Task: estimate the vdW-DF3-opt1 result for copper selenophosphate (Cu3PSe4) (P-43m).
Answer: volume of the conventional unit cell (8 atoms) 163.2 Å³

Task: estimate the vdW-DF2 result for Ti5Se6 (R-3m).
Answer: volume of the conventional unit cell (hexagonal axes, Z = 3) 708.9 Å³ and volume per atom 21.48 Å³

Q: What does r²SCAN give for TiInSn (Cmcm)?
A: The volume of the conventional unit cell (12 atoms) is 249.0 Å³.

Q: What does PET-OMat-S+D3(BJ) (machine-learned potential) give for Mg2SnHgSe4 (C2/m)?
A: The volume of the conventional unit cell is 362.3 Å³ and the number of formula units Z is 2.